DFT results

Calculations on the cesium rubidium plutonium bromide CsRb₂PuBr₅ in Immm with r²SCAN+rVV10 yield a unit cell volume (Z = 2) of 751.9 Å³ and a volume per atom of 41.77 Å³.
With PET-OMat-S (machine-learned potential), we obtain for SnSi₅N₈ in R3̄m a unit cell volume (hexagonal axes, 42 atoms) of 389.2 Å³.
Calculations on Cd₅S₂Se₂Te in C2/m with PBEsol yield a unit cell volume of 444.9 Å³ and a number of atoms in the cell of 20.
Calculations on the copper hafnium arsenide Cu₂HfAs₂ in P3̄m1 with WC yield a unit cell volume of 84.32 Å³, a number of formula units Z of 1 and a volume per atom of 16.86 Å³.
Calculations on Zn₂Cd₂S₃Se in Pmm2 with PET-OMat-S (machine-learned potential) yield a unit cell volume (8 atoms) of 191.1 Å³.
With r²SCAN+rVV10, we obtain for intermetallic SmRhBi in Pnma a unit cell volume (12 atoms) of 273.7 Å³.
With r2SCAN, we obtain for the scandium rhodium aluminum germanide Sc₃RhAl₃Ge₂ in P6̄2m a unit cell volume (Z = 1) of 156.0 Å³.
Calculations on RbLuF4 in Pnma with r2SCAN yield a unit cell volume (Z = 8) of 923.0 Å³.
Calculations on C₂Cl₄N₃P in Cmcm with SevenNet-l3i5+D3(BJ) (machine-learned potential) yield a unit cell volume of 797.9 Å³ and a number of atoms in the cell of 40.
With HSE06, we obtain for the sodium rhenium oxide NaReO₄ in Cmcm a unit cell volume (24 atoms) of 416.4 Å³.
With r2SCAN, we obtain for FeRhCu2 in P4/mmm a unit cell volume (Z = 1) of 49.83 Å³.
Calculations on AlGaAsP in R3m with r2SCAN yield a unit cell volume (hexagonal axes) of 259.1 Å³, a number of atoms in the cell of 12 and a volume per atom of 21.59 Å³.
With r2SCAN, we obtain for intermetallic CaLa₃Mg₅ in P6̄m2 a unit cell volume of 1357 Å³ and a number of formula units Z of 5.
With r²SCAN+rVV10, we obtain for hexagonal Ag₂O a unit cell volume of 41.77 Å³, a number of atoms in the cell of 3 and a volume per atom of 13.92 Å³.
With rev-vdW-DF2, we obtain for ZnSnO2 in P21/m a unit cell volume of 123.2 Å³ and a number of formula units Z of 2.
Calculations on Al₃InP₂Sb₂ in Cm with HSE06 yield a unit cell volume of 412.1 Å³ and a number of atoms in the cell of 16.
With r2SCAN, we obtain for the aluminum gallium nitride AlGa₃N₄ in I4̄2m a unit cell volume of 178.1 Å³ and a number of formula units Z of 2.
Calculations on SiO₂ in I4₁/amd with r2SCAN yield a unit cell volume (12 atoms) of 102.3 Å³.
Calculations on the yttrium nickel germanide YNi₄Ge in Cccm with r2SCAN yield a unit cell volume of 329.5 Å³, a number of formula units Z of 4 and a volume per atom of 13.73 Å³.
Calculations on the potassium rubidium tin oxide KRbSn₂O₃ in R3̄m with MACE-MPA-0 (machine-learned potential) yield a unit cell volume (hexagonal axes) of 514.8 Å³, a number of atoms in the cell of 21 and a volume per atom of 24.52 Å³.
Calculations on Cs2MgCdAs2 in P-4m2 with PBEsol yield a unit cell volume of 181.6 Å³ and a number of atoms in the cell of 6.
Calculations on intermetallic MgZrBi₂ in R3̄m with PBEsol yield a unit cell volume (hexagonal axes, Z = 3) of 321.1 Å³.
Calculations on intermetallic Ti₃NbMn₄ in Fmmm with SevenNet-0 (machine-learned potential) yield a unit cell volume (64 atoms) of 873.4 Å³.
With r2SCAN, we obtain for Tb2Ir2Zn in Immm a unit cell volume of 199.5 Å³ and a number of atoms in the cell of 10.
Calculations on the indium chromium oxide InCrO₂ in R3̄m with SevenNet-l3i5 (machine-learned potential) yield a unit cell volume (hexagonal axes) of 163.7 Å³ and a number of atoms in the cell of 12.
With r2SCAN, we obtain for the copper nickel oxide CuNi₃O₆ in Cmmm a unit cell volume (Z = 2) of 181.8 Å³.
With r2SCAN, we obtain for CaAl2Si2-type BaMg2As2 in P-3m1 a unit cell volume of 134.8 Å³ and a number of formula units Z of 1.
Calculations on HfSiC₂ in Pmn2₁ with PET-MAD-S 1.6 (machine-learned potential) yield a unit cell volume of 91.80 Å³ and a number of atoms in the cell of 8.
Calculations on Rb2TeCl4I2 in I4/m with PBEsol yield a unit cell volume (Z = 2) of 631.2 Å³ and a volume per atom of 35.06 Å³.
Calculations on intermetallic PtPd₂Ga in Fmmm with r²SCAN+SOC yield a unit cell volume (32 atoms) of 474.6 Å³ and a volume per atom of 14.83 Å³.
Calculations on the nickel indium germanide Ni₃In₂Ge in P6/mmm with r2SCAN yield a unit cell volume (6 atoms) of 96.36 Å³.
With SevenNet-0 (machine-learned potential), we obtain for intermetallic Be₁₂Cr in I4/mmm a unit cell volume (Z = 2) of 213.0 Å³.